Simulation summary

r2SCAN with the gap of HSE06, with independent particles predicts that rhombohedral MgCN₂ (space group R3̄m) has a highest principal long-wave refractive index of 2.30 and an energy of the single oscillator that stands for its dispersion of 8.3 eV.